With r2SCAN, we obtain for AcO8Pd6Rb in No. 200 a small-sphere absorption in water over the 400–700 nm range of 22 μm²/μm³ and a small-sphere absorption in water over the 700–1350 nm range of 6.7 μm²/μm³.